Calculated properties

According to PET-MAD-S 1.6+D3(BJ) (machine-learned potential), trigonal ZrSnS3Se [#156] has a volume of the conventional unit cell of 142.7 Å³ and a number of formula units Z of 1.
According to r²SCAN, HfTiPd2W2 [Imm2] has a volume of the conventional unit cell of 204.3 Å³, a number of formula units Z of 2 and a volume per atom of 17.02 Å³.
According to r²SCAN, monoclinic La3Rh2Pt [#11] has a volume of the conventional unit cell (Z = 2) of 301.8 Å³.
At the r²SCAN level, Ba2ScZrO6 [Fm-3m] shows a volume of the conventional unit cell (40 atoms) of 590.8 Å³.
According to DFT-LDA, L12 NbZn3 has a volume of the conventional unit cell of 56.74 Å³ and a number of atoms in the cell of 4.
According to r2SCAN+rVV10, trigonal Cs3Ag2MgBr9 [#164] has a volume of the conventional unit cell (15 atoms) of 465.2 Å³ and a volume per atom of 31.01 Å³.
According to r2SCAN+rVV10, Tl6At5Br [C2/m] has a volume of the conventional unit cell of 1019 Å³, a number of atoms in the cell of 24 and a volume per atom of 42.45 Å³.
According to GGA-PBE, orthorhombic TaMn2IrCo2 [#51] has a volume of the conventional unit cell of 158.5 Å³ and a number of atoms in the cell of 12.
According to vdW-DF2, tetragonal LiOH [#129] has a volume of the conventional unit cell (Z = 2) of 56.58 Å³.
According to r²SCAN, rock-salt SnAs has a volume of the conventional unit cell of 190.1 Å³ and a number of formula units Z of 4.
At the r2SCAN+SOC level, monoclinic TiZr4In [#10] shows a volume of the conventional unit cell of 131.0 Å³, a number of atoms in the cell of 6 and a volume per atom of 21.83 Å³.
At the GGA-PBEsol level, zircon (ZrSiO4) shows a volume of the conventional unit cell (24 atoms) of 261.8 Å³.